Crystal & Space group & Functional & Zr 4d electron count per atom (filled states) & Al 3p electron count per atom (filled states) & C 2p electron count per atom (filled states) & Mean energy of the filled carbon 2p states measured from the Fermi level [eV] \\
\hline
Zr3Al4C6 & R-3m & r2SCAN & 2.7 & 1.5 & 3.6 & -2.68 \\